Calculated properties

We ran r2SCAN+rVV10 on P63/mmc V2GaC(0001) on Pm-3m TmTl(111) and found that its work of interfacial separation is 2.80 J/m^2, its minimum atom–atom distance between film and substrate is 2.84 angstrom and its Φ(V2GaC) − Φ(TmTl) is 0.564 eV.
We ran r2SCAN+rVV10 on CdP2(100) (Pna2_1) with a SrCO3(100) (Pnma) overlayer and found that its work of interfacial separation is 0.45 J/m^2, its minimum atom–atom distance between film and substrate is 2.30 angstrom and its interface dipole Δ is -0.54 eV.
We ran r2SCAN+rVV10 on BaAg5(11-21) (P6/mmm) with a Na(110) (Im-3m) overlayer and found that its work of interfacial separation is 0.933 J/m^2, its minimum atom–atom distance between film and substrate is 2.93 angstrom and its Φ(Na) − Φ(BaAg5) is -0.384 eV.
When MoS2(0001) (P6_3/mmc) with a ScNi2(111) (Fd-3m) overlayer is calculated with r2SCAN+rVV10 (remark: this method failed a lab check: work of separation), the work of interfacial separation is 1.56 J/m^2.
When RuSi(100) (P2_13) with a Ti(10-10) (P6_3/mmc) overlayer is calculated with r2SCAN+rVV10 (remark: this method failed a lab check: work of separation), the work of interfacial separation is 4.58 J/m^2.
When CaH2(001) (Pnma) with a Ge2As2Te5(0001) (P-3m1) overlayer is calculated with r2SCAN+rVV10, the work of interfacial separation is 0.35 J/m^2, the minimum atom–atom distance between film and substrate is 2.78 angstrom and the interface dipole Δ is 0.23 eV.
We ran r2SCAN+rVV10 on MgPd(110) (Pm-3m) with a Pt(110) (Fm-3m) overlayer and found that its work of interfacial separation is 3.58 J/m^2, its minimum atom–atom distance between film and substrate is 2.53 angstrom and its Φ(Pt) − Φ(MgPd) is 1.31 eV.
When SnSe2(0001) (P-3m1) with a TaAs2(100) (C2/m) overlayer is calculated with r2SCAN+rVV10 (remark: this method failed a lab check: work of separation), the work of interfacial separation is 0.94 J/m^2.
When TiGe2(111) (Fddd) with a Cr(110) (Im-3m) overlayer is calculated with r2SCAN+rVV10, the work of interfacial separation is 3.50 J/m^2, the minimum atom–atom distance between film and substrate is 2.38 angstrom and the Φ(Cr) − Φ(TiGe2) is 0.54 eV.
When Sr3V2O8(01-12) (R-3m) with a ZrO2(001) (P4_2/nmc) overlayer is calculated with r2SCAN+rVV10, the work of interfacial separation is 0.948 J/m^2, the minimum atom–atom distance between film and substrate is 2.09 angstrom and the interface dipole Δ is 1.64 eV.
We ran r2SCAN+rVV10 on NbFeSb(100) (F-43m) with a Mo2N(001) (I4_1/amd) overlayer (remark: this method failed a lab check: work of separation) and found that its work of interfacial separation is 3.15 J/m^2.
When RuAl(110) on YVO4(110) (zircon structure) is calculated with r2SCAN+rVV10 (remark: this method failed its lab check), the work of separation (WoS) is 1.04 J/m^2, the adhesion energy Wad (capped at twice the metal's surface energy) is 1.04 J/m^2 and the contact angle is 128 degrees.
When Bi4Se3(0001) (R-3m) with a TiGe2(010) (Fddd) overlayer is calculated with r2SCAN+rVV10, the work of interfacial separation is 0.61 J/m^2, the minimum atom–atom distance between film and substrate is 2.87 angstrom and the Φ(TiGe2) − Φ(Bi4Se3) is 0.23 eV.
We ran r2SCAN+rVV10 on MoO3(100) (Pnma) with a TiSi(001) (Pnma) overlayer (remark: this method failed a lab check: work of separation) and found that its work of interfacial separation is 1.46 J/m^2.
We ran r2SCAN+rVV10 on CaI2(0001) (P-3m1) with a Sn2S3(001) (Pnma) overlayer and found that its work of interfacial separation is 0.17 J/m^2, its minimum atom–atom distance between film and substrate is 3.70 angstrom and its interface dipole Δ is 0.19 eV.
When the bixbyite-structured In2O3(110)–Rh(111) interface is calculated with r2SCAN+rVV10 (remark: this method failed a lab check: a work of adhesion's change between two substrates), the work of separation (WoS) is 1.87 J/m^2, the adhesion energy Wad (capped at twice the metal's surface energy) is 1.87 J/m^2 and the contact angle is 107 degrees.